Calculated properties

## Sc5Ru4In (P4/mmm), (101) surface, 9.4 Å film
PBEsol+DMFT results
coefficient of the T-linear term in the electronic heat capacity: 19.86 mJ/(mol K²)

## BaPb3-type YAl3
r2SCAN results
distance to the convex hull: 8 meV/atom
E_coh: 4.18 eV/atom
electronic DOS g(E_F): 0.31 per eV per atom
γ_band: 2.96 mJ/(mol K²)
ρ_calc: 3.63 g/cm³
experimental value: YAl3 (phase not stated): density 3.613 g/cm³ (X-ray density)

## melt-quenched amorphous Zr0.51Bi0.49O1.755
r2SCAN+rVV10 results
remark: a learned potential made the glass
vibrational entropy at 300 K: 2.87 k_B per atom
zero-point vibrational energy (ZPVE): 58.4 meV/atom

## RbAgSe4 (P2_12_12_1)
r2SCAN+rVV10 results
constant-volume heat capacity at 50 K: 77.4 J/(mol K)
constant-volume heat capacity at 100 K: 117.6 J/(mol K)
constant-volume heat capacity at 200 K: 139.2 J/(mol K)
constant-volume heat capacity at 298 K: 144.6 J/(mol K)
constant-volume heat capacity at 600 K: 148.2 J/(mol K)
constant-volume heat capacity at 1000 K: 149.4 J/(mol K)

## Mg6InBi (P4/mmm)
r2SCAN results
distance to the convex hull: 39 meV/atom
E_coh: 1.99 eV/atom
electronic DOS g(E_F): 0.38 per eV per atom
γ_band: 7.20 mJ/(mol K²)
ρ_calc: 4.24 g/cm³
energy of formation including the spin-orbit interaction: -0.107 eV/atom

## gittinsite (CaZrSi2O7), element: Ca
r2SCAN, harmonic, at constant volume results
constant-volume heat capacity at 298 K (r2SCAN, harmonic approximation): 185 J/(mol K)

## Cu2IrGa (F-43m)
r2SCAN results
distance to the convex hull: 64 meV/atom
E_coh: 4.60 eV/atom
electronic DOS g(E_F): 0.35 per eV per atom
γ_band: 3.32 mJ/(mol K²)
ρ_calc: 12.55 g/cm³
energy of formation including the spin-orbit interaction: -0.156 eV/atom

## PtSn4
r2SCAN results
reaction volume change ΔV/V_0 (elements → compound): -4.62 %
energy of formation ΔE_f: -155.0 kJ/mol
energy relative to the lowest-energy decomposition products: -3.75 kJ/mol
Young modulus: 93.9 GPa
bulk modulus (K): 70 GPa
elastic shear modulus: 37 GPa

## melt-quenched amorphous B0.8N0.2 (2.949 g/cc)
r2SCAN+rVV10 results
remark: a learned potential made the glass; the glass is under strong stress
vibrational entropy at 300 K: 0.700 k_B per atom
zero-point vibrational energy (ZPVE): 137 meV/atom

## HgBeTe2 (Pna2_1)
r2SCAN+rVV10 results
constant-volume heat capacity at 50 K: 43.2 J/(mol K)
constant-volume heat capacity at 100 K: 65.2 J/(mol K)
constant-volume heat capacity at 200 K: 83.2 J/(mol K)
constant-volume heat capacity at 298 K: 90.8 J/(mol K)
constant-volume heat capacity at 600 K: 97.2 J/(mol K)
constant-volume heat capacity at 1000 K: 98.8 J/(mol K)

## Ni2Al3 with 2 of 8 Ni atoms replaced by Zn and 6 of 12 Al atoms by Sb
r2SCAN results
remark: it fails the test of stability
reaction volume change ΔV/V_0 (elements → compound): -6.61 %
energy of formation ΔE_f: -0.228 eV/atom
energy relative to the lowest-energy decomposition products: 0.20 eV/atom

## ZrVSn (P4/nmm)
r2SCAN results
distance to the convex hull: 64 meV/atom
E_coh: 4.93 eV/atom
electronic DOS g(E_F): 0.50 per eV per atom
γ_band: 3.51 mJ/(mol K²)
ρ_calc: 7.22 g/cm³
energy of formation including the spin-orbit interaction: -0.388 eV/atom

## Sc4Ir2Cu3 (P-3m1)
r2SCAN results
distance to the convex hull: 94 meV/atom
E_coh: 5.25 eV/atom
electronic DOS g(E_F): 0.50 per eV per atom
γ_band: 10.53 mJ/(mol K²)
ρ_calc: 8.51 g/cm³
energy of formation including the spin-orbit interaction: -0.568 eV/atom

## MnFeRuGe (F-43m)
r2SCAN results
distance to the convex hull: 92 meV/atom
E_coh: 4.66 eV/atom
electronic DOS g(E_F): 0.58 per eV per atom
γ_band: 5.48 mJ/(mol K²)
ρ_calc: 9.24 g/cm³

## hR24-WB3
r2SCAN, harmonic, at constant volume results
constant-volume heat capacity at 298 K (r2SCAN, harmonic approximation): 57.6 J/(mol K)

## β-SiC
PET-OMAD-S (machine-learned potential) results
mean linear expansion coefficient α at 300 K: 2.385 ppm/°C
overall Grueneisen parameter (T = 300 K): 0.692
constant-pressure heat capacity at 300 K: 27.46 J/(mol K)
entropy at 298.15 K: 17.424 J/(mol K)
experimental value: linear thermal expansion coefficient 4.7 10⁻⁶/K (β), heat capacity 27 J/(mol K) (3C, 298 K), standard entropy 16.5 J/(mol K) (cubic, 298 K); SiC (phase not stated): Grüneisen parameter 0.76 (high-temperature value, thermal expansion)

## CuSbSe (P213)
r2SCAN results
distance to the convex hull: 85 meV/atom
E_coh: 3.07 eV/atom
electronic DOS g(E_F): 0.53 per eV per atom
γ_band: 3.72 mJ/(mol K²)
ρ_calc: 7.01 g/cm³
energy of formation including the spin-orbit interaction: -0.082 eV/atom

## SrGa2Se4 (Cccm)
r2SCAN+rVV10 results
constant-volume heat capacity at 50 K: 65.1 J/(mol K)
constant-volume heat capacity at 100 K: 120.4 J/(mol K)
constant-volume heat capacity at 200 K: 156.1 J/(mol K)
constant-volume heat capacity at 298 K: 165.9 J/(mol K)
constant-volume heat capacity at 600 K: 172.2 J/(mol K)
constant-volume heat capacity at 1000 K: 173.6 J/(mol K)

## PdBiAs (P2_13)
r2SCAN results
distance to the convex hull: 44 meV/atom
E_coh: 3.32 eV/atom
electronic DOS g(E_F): 0.33 per eV per atom
γ_band: 2.37 mJ/(mol K²)
ρ_calc: 9.87 g/cm³
energy of formation including the spin-orbit interaction: -0.210 eV/atom

## Hf2Ti2N3 (C2/m)
r2SCAN results
distance to the convex hull: 0.0 meV/atom
E_coh: 6.95 eV/atom
electronic DOS g(E_F): 0.42 per eV per atom
γ_band: 7.00 mJ/(mol K²)
ρ_calc: 9.78 g/cm³
energy of formation including the spin-orbit interaction: -1.743 eV/atom

## MgPd7Pt4 (P-1)
r2SCAN results
distance to the convex hull: 18 meV/atom
E_coh: 4.63 eV/atom
electronic DOS g(E_F): 1.49 per eV per atom
γ_band: 42.2 mJ/(mol K²)
ρ_calc: 14.26 g/cm³
energy of formation including the spin-orbit interaction: -0.208 eV/atom

## NiTi (P2_1/m)
PBEsol+DMFT results
coefficient of the T-linear term in the electronic heat capacity: 2.870 mJ/(mol K²)

## SrCuSi2 (Pnma)
r2SCAN results
distance to the convex hull: 59 meV/atom
E_coh: 4.14 eV/atom
electronic DOS g(E_F): 0.30 per eV per atom
γ_band: 2.84 mJ/(mol K²)
ρ_calc: 4.39 g/cm³

## Zr2Cr4Fe3C3 (C2/c)
r2SCAN results
distance to the convex hull: 141 meV/atom
E_coh: 5.37 eV/atom
electronic DOS g(E_F): 0.51 per eV per atom
γ_band: 14.4 mJ/(mol K²)
ρ_calc: 6.90 g/cm³

## BaWO4 (I41/amd)
r2SCAN results
frequency of the lowest Γ-point optical mode (negative values denote imaginary frequencies): 53.15 cm⁻¹
overall Grueneisen parameter (T = 300 K): 0.383
constant-pressure heat capacity at 300 K: 116.88 J/(mol K)
entropy at 298.15 K: 163.38 J/(mol K)
experimental value: BaWO4 (I41/a): heat capacity 133.8 J/(mol K) (298 K); BaWO4 (tetragonal, I41/a): standard entropy 152 J/(mol K)

## Tl2PaI2Cl4 (C2/m)
r2SCAN+rVV10 results
constant-volume heat capacity at 50 K: 138.6 J/(mol K)
constant-volume heat capacity at 100 K: 184.5 J/(mol K)
constant-volume heat capacity at 200 K: 210.6 J/(mol K)
constant-volume heat capacity at 298 K: 217.8 J/(mol K)
constant-volume heat capacity at 600 K: 223.2 J/(mol K)
constant-volume heat capacity at 1000 K: 224.1 J/(mol K)

## W3Rh (Immm), in the W3Ag lattice
PBEsol+DMFT results
coefficient of the T-linear term in the electronic heat capacity: 9.720 mJ/(mol K²)

## TaW4Mo5 (P4/mmm)
r2SCAN results
distance to the convex hull: 4 meV/atom
E_coh: 6.86 eV/atom
electronic DOS g(E_F): 0.49 per eV per atom
γ_band: 11.5 mJ/(mol K²)
ρ_calc: 14.54 g/cm³
energy of formation including the spin-orbit interaction: -0.057 eV/atom

## Ca2IrPdZn (Imm2)
r2SCAN results
distance to the convex hull: 19 meV/atom
E_coh: 3.96 eV/atom
electronic DOS g(E_F): 0.35 per eV per atom
γ_band: 4.10 mJ/(mol K²)
ρ_calc: 7.17 g/cm³
energy of formation including the spin-orbit interaction: -0.578 eV/atom

## Ca2Ir2P (C2/c)
r2SCAN results
distance to the convex hull: 64 meV/atom
E_coh: 5.21 eV/atom
electronic DOS g(E_F): 0.29 per eV per atom
γ_band: 3.35 mJ/(mol K²)
ρ_calc: 8.32 g/cm³
energy of formation including the spin-orbit interaction: -0.837 eV/atom

## amorphous Hf55Y36Al9 oxide
r2SCAN+rVV10 results
remark: a learned potential made the glass
vibrational entropy at 300 K: 2.44 k_B per atom
zero-point vibrational energy (ZPVE): 66.4 meV/atom

## TiV3 (Fm-3m), double counting: fixed, bands: pbesol, kelvin: 600
PBEsol+DMFT at 600 K with a fixed double counting results
proportion of states on the magnetic ions at the poorer edge of the DMFT band gap, defined as 0 if the gap is absent or set by a broad band: 0.00 %
electronic heat capacity coefficient by DMFT: 28.84 mJ/(mol K²)
experimental value: V0.75Ti0.25 (alloy, bcc, Im-3m): Sommerfeld coefficient 10.6 mJ/(mol K²) (normal state)